First-principles data

Cd2SbAs [Pca21] by r2SCAN+rVV10 -> volume of the unit cell 417.9 Å³, number of formula units Z 4, volume per atom 26.12 Å³
tetragonal BiOCl [P4/nmm] by PET-MAD-S 1.6+D3(BJ) (machine-learned potential) -> volume of the unit cell 111.2 Å³, number of atoms in the cell 6